Computed values

When the (010) facet of Sc5GeSe5 (#12) (Sc5GeSe5 termination above Sc5GeSe5) is calculated with DFT-r2SCAN, the surface energy per unit area is 0.54 J/m^2.
When Ba2SiS4 (barium thiosilicate) (#11) is calculated with r2SCAN+rVV10, the crystallographic density D_x is 3.84 g cm⁻³, the ΔE vs. competing phases is -40 meV per atom and the atomisation energy per atom is 5.00 eV atom⁻¹. Measurements on Ba2SiS4 (orthorhombic, Pnma) find a density of 3.93 g/cm³ (X-ray density).
When cubic Laves phase NbCr2 (ε_biax = +1.5% in the (001) plane) is calculated with DFT-PBEsol, the lowest Γ-point phonon frequency excluding acoustic modes (imaginary reported as negative) is 187.8 1/cm.
When Sc2Pt3AuSi4 (P-4m2) is calculated with DFT-r2SCAN, the average Bader volume of Sc is 11.8 Å3, the average Bader volume of Pt is 25.4 Å3, the average Bader volume of Au is 21.0 Å3 and the average Bader volume of Si is 11.4 Å3.
We ran r2SCAN with HSE06 band edges on an oxygen vacancy in Ba3Lu4O9 (#146) (9b lattice site, (x, y, z) = (0.0, 0.54, 0.58), growth limit where this defect forms most easily) (remark: further charges may be stable) and found that its formation energy ΔE_f with the Fermi level at the center of the bandgap is -1.05 eV.
When Ac4RhIr2 (#12) is calculated with DFT-r2SCAN, the reflectance trough wavelength is 630 nm and the reflectance at the dip minimum is 45 %.
We ran r2SCAN+rVV10 with HSE06 band edges on a MgAl2S4/antimonene heterobilayer and found that its conduction band offset of MgAl2S4 with respect to antimonene is 0.429 eV.
When BaMg2Cu2 (#139) (uniaxially strained by -1.5% along [001]) is calculated with SG4 (remark: doubtful), the elastic strain energy is 0.716 meV per atom.
When the (10-10) facet of BiTiTaO6 (#163) (half a plane of Bi2O4 termination above TiTa) is calculated with DFT-r2SCAN, the surface energy per unit area is 0.95 J/m^2.
When conduction electrons in aluminate sodalite Sr4Al6WO16 (#217) is calculated with HSE06 + spin-orbit coupling, the thermopower at 900 K for a doping level of 1e+18 cm⁻³ is -561 uV/K, the thermopower at 900 K for a doping level of 1e+19 cm⁻³ is -364 uV/K, the thermopower at 900 K for a doping level of 1e+20 cm⁻³ is -178 uV/K and the thermopower at 900 K for a doping level of 1e+21 cm⁻³ is -33 uV/K.
When gallium on the tin site in BaGaSnH (#156) is calculated with r2SCAN with HSE06 band edges, the ZPL position for electron capture by a center of charge 0 is 0.54 eV, the lattice reorganization energy λ (e⁻ capture, initial q = 0) is 0.28 eV, the mean phonon energy E_ph for capture of an electron by the 0 charge state is 57 meV and the classical electron capture barrier ΔE_b (initial charge 0) is 0.06 eV.
When Ca3MgO4 (#123) is calculated with DFT-r2SCAN, the E above hull is 90 meV per atom, the atomisation energy per atom is 5.48 eV atom⁻¹ and the crystallographic density D_x is 3.37 g cm⁻³.